With r²SCAN+rVV10, we obtain for Zr0.57Ti0.22Y0.21O1.9 glass (remark: a learned potential made the glass) a phonon entropy at room temperature of 2.27 k_B per atom and a zero-point energy per atom of 68.1 meV per atom. With r2SCAN, we obtain for Fe4Ni15Rh (P4/mmm, #123) an energy above the convex hull of 12 meV per atom, a cohesive energy (E_coh) of 4.79 eV atom⁻¹, a N(E_F) of 0.77 per eV per atom, a band value of the electronic specific heat coefficient of 36.4 mJ/(mol K²) and a ρ of 9.12 g/cm^3.